Calculated properties

At the r²SCAN level, Hf₂RuSi₂ [Immm] shows a formation energy per atom of -0.90 eV/atom.

According to vdW-DF-C09, Mg₂Al₂S₂Se₃ [P3̄m1] (ε_[11̄00] = -4.5%, uniaxial) has a softest optical mode frequency at q = 0 (negative if unstable) of 31.42 1/cm.

At the r²SCAN level, CaIrZnGe [R3m] shows an orbital-resolved DOS at E_F for Ca 3d (eV⁻¹ per Ca atom) of 0.28, an orbital-resolved DOS at E_F for Ir 5d (eV⁻¹ per Ir atom) of 0.42, an orbital-resolved DOS at E_F for Zn 3d (eV⁻¹ per Zn atom) of 0.011, an orbital-resolved DOS at E_F for Ge 4s (eV⁻¹ per Ge atom) of 0.024 and an orbital-resolved DOS at E_F for Ge 4p (eV⁻¹ per Ge atom) of 0.39.

According to r²SCAN, RhPd2Pt [P4/mmm] has a Bader volume averaged over Rh sites of 14.3 Å³, a Bader volume averaged over Pd sites of 14.2 Å³ and a Bader volume averaged over Pt sites of 16.6 Å³.

According to GGA-PBEsol, Li₂Ba₂ZrS₅ [C2/m] (biaxially strained by -1% in the (001) plane) (remark: without LO-TO splitting) has a highest Γ-point phonon frequency of 467 1/cm.

At the HSE06 + spin-orbit coupling level, In0.1875Al0.8125As0.9375P0.0625/GaAs on GaAs(001) shows a CBO (GaAs − In₀.₁₈₇₅Al₀.₈₁₂₅As₀.₉₃₇₅P₀.₀₆₂₅) of -0.139 eV, a VBO (In₀.₁₈₇₅Al₀.₈₁₂₅As₀.₉₃₇₅P₀.₀₆₂₅ − GaAs) of -0.431 eV, a computed band gap of In₀.₁₈₇₅Al₀.₈₁₂₅As₀.₉₃₇₅P₀.₀₆₂₅ of 1.875 eV and a computed band gap of GaAs of 1.304 eV.

According to r²SCAN, LaRh₂Ga₂ [I4/mmm] has a CIELAB lightness L* of 78, a CIELAB a* (+ red, − green) of -1, a CIE b* of 5 and a metric chroma C*_ab of 5.

At the r2SCAN+rVV10 level, Rb₂KCl₃ [Immm] shows a mean atomic volume of 33.5 Å^3/atom.

At the r2SCAN+rVV10 level, ScP₂S₆ [R3] shows a resistivity–mean free path product along the worst axis of 124 ×10⁻¹⁶ Ω m².

According to HSE, La₃Ir₂ [R3̄] has a DOS within ~0.4 eV of E_F of 0.645 states/eV per atom.

At the r2SCAN + spin-orbit coupling level, Hg2CdSe2S [Cmc21] (remark: The undoped crystal's own electrons and holes change the coefficient by 10 μV/K or more up to 10¹⁹ per cm³ at 300 K, up to 10¹⁹ at 600 K and up to 10²⁰ at 900 K, and the second set's often at heavier doping and lower temperature too. Those values, of which some even have their sign reversed, hang on the gap, and on giving electrons and holes the same relaxation time. r2SCAN usually makes a gap too narrow. HSE06 gives these bands a gap of 0.54 eV) shows a Seebeck coefficient along a at zero doping and T = 300 K of -132 uV/K, a Seebeck coefficient along a at zero doping and T = 600 K of -102 uV/K, a Seebeck coefficient along a at zero doping and T = 900 K of -92 uV/K, an undoped thermopower at 300 K with ∇T along b of -136 uV/K, an undoped thermopower at 600 K with ∇T along b of -103 uV/K and an undoped thermopower at 900 K with ∇T along b of -91 uV/K.

At the r²SCAN level, CrPtB [Cmcm] shows an interband imaginary permittivity ε″ at 0.5 eV of 92, an interband imaginary permittivity ε″ at 0.75 eV of 66, an interband imaginary permittivity ε″ at 1 eV of 65, an interband imaginary permittivity ε″ at 1.25 eV of 50, an interband imaginary permittivity ε″ at 1.5 eV of 39 and an interband imaginary permittivity ε″ at 2 eV of 25.